tetragonal Zr$_{2}$SnGeO$_{8}$ in I$\bar{4}$2m, #121 by GGA-PBEsol → volume of the conventional unit cell 261.2 Å³, number of formula units Z 2
RbInZrBr6 in P-31c by r2SCAN+rVV10 → volume of the conventional unit cell 676.6 Å³, number of atoms in the cell 18, volume per atom 37.59 Å³